DFT results

When Mg<sub>2</sub>LaHgP<sub>3</sub> (P6<sub>3</sub>/mmc, no. 194) (uniaxial strain ε = -1.2% along [11-20]) is calculated with PBEsol, the mean transverse strain is 0.385 %.